[r2SCAN+U] monoclinic Bi₅V₂O₁₂ (space group No. 5): electron effective mass along c = 5.3 m_0, effective electron mass in the b direction = 34 m_0
[r²SCAN] La2Co3RuAs4 (space group P-4m2): N_5d(EF) of La in states/(eV·La atom) = 0.52, N_4f(EF) of La in states/(eV·La atom) = 0.090, N_3d(EF) of Co in states/(eV·Co atom) = 0.64, N_4d(EF) of Ru in states/(eV·Ru atom) = 0.82, N_4s(EF) of As in states/(eV·As atom) = 0.021, N_4p(EF) of As in states/(eV·As atom) = 0.22